Computed values

We ran phonons alone in r²SCAN, at 300 K on monoclinic Sc3SiSe2 (C2/c, monoclinic) and found that its mean free path of electrons at 300 K in r2SCAN, with any correction for spin-orbit coupling is 10.5 nm and its phonon-limited resistivity at 300 K is 20.18 μΩ cm.

When Cu3AsSe4 (I-42m) is calculated with phonons alone in r²SCAN, at 300 K, the mean free path of electrons at 300 K in r2SCAN, with any correction for spin-orbit coupling is 7.9 nm and the phonon-limited resistivity at 300 K is 70.35 μΩ cm.

We ran phonons alone in r²SCAN, at 300 K on trigonal Ca7LaN3 (P3m1, trigonal) and found that its mean free path of electrons at 300 K in r2SCAN, with any correction for spin-orbit coupling is 18.9 nm and its phonon-limited resistivity at 300 K in r2SCAN, with any correction for spin-orbit coupling is 19.95 μΩ cm.

When Zn4Al (R-3m) is calculated with phonons alone in r²SCAN, at 300 K, the mean free path of electrons at 300 K in r2SCAN, with any correction for spin-orbit coupling is 13.7 nm and the phonon-limited resistivity at 300 K is 5.31 μΩ cm.

We ran phonons alone in r²SCAN, at 300 K on rhombohedral Ca3Ni6RuB2 (R-3m, rhombohedral) and found that its mean free path of electrons at 300 K in r2SCAN, with any correction for spin-orbit coupling is 3.5 nm and its phonon-limited resistivity at 300 K in r2SCAN, with any correction for spin-orbit coupling is 46.50 μΩ cm.